DFT results

[r2SCAN] zircon (ZrSiO₄): electron self-trapping energy = 0.57 eV, depth of the level of an electron self-trapped on Zr = 1.35 eV
[PBEsol+DMFT at 600 K with a fixed double counting, paramagnetic] tantalum nickel telluride TaNiTe₅ (space group Cmcm): paramagnet's gap by DMFT = 0.0 eV, mass enhancement by DMFT = 1.10, electronic heat capacity coefficient γ by DMFT, per formula unit = 4.3 mJ/(mol K²), largest instantaneous local moment along one axis by DMFT = 1.00 μB, paramagnet's largest lasting local moment along one axis by DMFT = 0.10 μB
[PBEsol] scandium molybdenum nitride Sc₃MoN₄ (space group P2/c), neutral vacant molybdenum site, 32-atom host supercell: density of states within about 0.4 eV of the Fermi level = 0.216 states/eV per atom
[r2SCAN] LaAs₃O₉ (space group C222₁): nearest neighbours (As–O) = 1.63 Å, nearest neighbours (La–O) = 2.42 Å
[r2SCAN] Ti4FeCo5 (space group P4/mmm): site moments (Fe) = 3.16 μB
[r2SCAN] intermetallic Mg₅Ga₄Bi (space group P4/mmm): mean Bader charge (Mg) = 1.51 e, mean Bader charge (Ga) = -1.63 e, mean Bader charge (Bi) = -1.05 e
[r2SCAN] silver rhodium fluoride AgRh₂F₁₁ (space group I4/mcm): mean Bader charge (Ag) = 1.08 e, mean Bader charge (Rh) = 2.24 e, mean Bader charge (F) = -0.51 e
[r2SCAN] Li2MoTe3 (space group P-1): volume = 26.0 Å³/atom
[r2SCAN+rVV10] NaCl-type BiGd: unscreened plasma energy of free electrons = 1.85 eV, lowest plasmon = 12.84 eV, sunlight absorbed by an opaque piece = 58 %, daylight through a 10 nm film = 34 %, mean interband ε2 from 800 to 2500 nm = 11
[r2SCAN] Ag₂Mo₂O₁₁Se₂ (space group C2/c): bulk over shear modulus = 2.81, longitudinal sound speed = 3.80 km/s, transverse sound speed = 1.87 km/s, mean sound speed = 2.10 km/s, Debye temperature = 261 K, minimum lattice thermal conductivity = 0.73 W/(m K)
[r2SCAN with spin–orbit coupling] Y2CF2 (space group P-3m1) (remark: The undoped crystal's own electrons and holes change the coefficient by 10 μV/K or more up to 10¹⁸ per cm³ at 900 K, and the second set's often at heavier doping and lower temperature too. Those values hang on the gap, and on giving electrons and holes the same relaxation time. r2SCAN usually makes a gap too narrow. HSE06 gives these bands a gap of 1.94 eV): undoped Seebeck coefficient (900 K) = -565 μV/K
[MS-B86bl] SnGaCuAuLa (space group P4/nmm), (1+1) SL (remark: doubtful: it includes the strain energy of another functional's geometry): formation energy = -0.64 eV/atom
[r2SCAN] gadolinium gold oxide Gd₃AuO₆ (space group P-1), 155Gd Mössbauer resonance: mean isomer shift against a source in SmPd3 = 0.52 mm/s
[r2SCAN] Sr(Ag₀.₂₅Rh₀.₇₅)₂Ge₂ (space group I4/mmm), random substitutional alloy: mixing energy = 63.1 meV/atom, interaction parameter = 0.842 eV per shared site, density = 7.47 g/cm³, volume above Vegard's law = -0.3 %
[r2SCAN+rVV10] In₄I₄Br (space group C2/m): resistivity times mean free path along worst axis = 84.5 ×10⁻¹⁶ Ω m²
[r2SCAN] intermetallic LaPt₂Zn₃ (space group P6/mmm): absorption of a small sphere in water (400 to 700 nm) = 26 μm²/μm³, absorption of a small sphere in water (700 to 1350 nm) = 4.3 μm²/μm³